Crystal, Space group, System, Functional, Remark, Calculated electronic band gap [eV], observed
Rb2Se2O7, C2/c, -, r²SCAN, -, 4.07, -
tolovkite (IrSbS), -, -, GW (G₀W₀@r2SCAN), -, 2.04, -
LiMn3Ge2Te6, R-3m, -, r²SCAN, -, 0.00, -
TbP5O14, P21/c, -, r²SCAN, 4f levels left out, 6.32, -
Ti8Co3Ag, P4/mmm, -, r²SCAN, -, 0.00, -
TiSnSe2Te2, C2/m, constrained to the HfSnSe2Te2 lattice, HSE06, -, 0.00, -
WRu, R3, -, HSE06, -, 0.00, "WRu (phase not stated): band gap = 0 eV (a metal, no gap)"
TlAgHg2S4, I-42m, -, HSE06, -, 0.38, -
ordered AuAl0.5Ga0.5O2, R-3m, -, HSE06, -, 1.38, -
K2(O2)Cl, I4/mmm, -, HSE06, -, 2.53, -
Ge3O4, P21/c, +1.5% uniaxial strain along [001], HSE06, -, 3.21, -
RbAg2F3, Pmmn, -, HSE06, -, 2.06, -